DFT results

Q: What does r2SCAN give for Bi2O2(BO3) (Cmc21)?
A: The plasma frequency is 2.18 eV, the rms Fermi velocity is 2.91 ×10⁵ m/s, the resistivity times mean free path is 30.9 ×10⁻¹⁶ Ω m², the lowest plasma frequency is 1.23 eV, the highest plasma frequency is 2.98 eV and the resistivity times mean free path along best axis is 15.6 ×10⁻¹⁶ Ω m².

Task: estimate the r2SCAN with HSE06 band edges result for magnesium at the yttrium position (MgY) in YAg2GaS4 (#1) (1a site (0.38, 0.59, 0.97), most favorable growth conditions for the defect).
Answer: formation energy with Fermi level at valence band top (charge +1) 0.47 eV, formation energy with Fermi level at valence band top (charge 0) 0.52 eV and formation energy with Fermi level at valence band top (charge -1) 1.02 eV

Task: estimate the r2SCAN result for Mg2Pd6Ag (P42/mnm).
Answer: mean Bader basin volume (Mg) 5.5 Å³, mean Bader basin volume (Pd) 18.4 Å³ and mean Bader basin volume (Ag) 17.6 Å³

Q: What does r2SCAN+rVV10 give for a WS2(0001) (P6_3/mmc)/AgCoO2(0001) (P6_3/mmc) stack?
A: The work of separation is 1.04 J/m², the shortest distance across is 2.29 Å and the interface dipole is 0.57 eV.

Q: What does r2SCAN give for rock-salt zirconium(III) nitride (#225)?
A: The share of the positive part of the expansion at 300 K that modes with a negative Grüneisen parameter cancel, by r2SCAN is 0.00 %, the mean linear thermal expansion at 300 K in the full quasi-harmonic approximation by r2SCAN is 6.9 10⁻⁶/K and the thermal pressure coefficient from 300 to 1000 K by r2SCAN is 6.08 MPa/K.
In the lab, it shows a linear thermal expansion coefficient of 7.2 10⁻⁶/K (mean).

Task: estimate the r2SCAN result for Sc4Au3Ga (#166).
Answer: elastic constant (C11) 170 GPa, elastic constant (C12) 83.7 GPa, elastic constant (C13) 70.5 GPa, elastic constant (C33) 180 GPa, elastic constant (C44) 36.4 GPa and elastic constant (C14) -16.4 GPa

Q: What does r2SCAN give for RaSr7Al12O24Se2(11-20) surface (#160)?
A: The surface ionization energy is 3.25 eV.

Q: What does r2SCAN give for NaHg (#221)?
A: The shear modulus is 5 GPa and the Young's modulus is 13 GPa.